Simulation summary

| Formula | Functional | Remark | Allen-Feldman thermal conductivity (600 K) [W/(m K)] |
|---|---|---|---|
| amorphous Ge42Sb27Te31 | r2SCAN+rVV10 | a learned potential made the glass; this method failed its lab check; its conductivities tend to be low | 0.170 |